Calculated properties

crystal & space group & case & functional & work function Φ [eV] \\
\hline
rhombohedral NaZrS₂ & R3̄m, #166 & (112̄0) surface plane, film thickness 7.2 Å & optB88-vdW & 3.71 \\